Simulation summary

Q: What does r2SCAN+rVV10 give for ilmenite CdTiO<sub>3</sub>?
A: The volume of the conventional unit cell (hexagonal axes, Z = 6) is 351.3 Å³.

Task: estimate the SOGGA result for monoclinic SrCaY2Au4Zn4 [C2/m, #12].
Answer: volume of the conventional unit cell 511.9 Å³, number of formula units Z 2 and volume per atom 21.33 Å³

Task: estimate the r2SCAN+U result for Ni<sub>2</sub>F<sub>5</sub> [No. 2].
Answer: volume of the conventional unit cell 151.2 Å³ and number of formula units Z 2

Task: estimate the PET-OMAD-S (machine-learned potential) result for TiMoN<sub>2</sub> [No. 187].
Answer: volume of the conventional unit cell 38.40 Å³ and number of atoms in the cell 4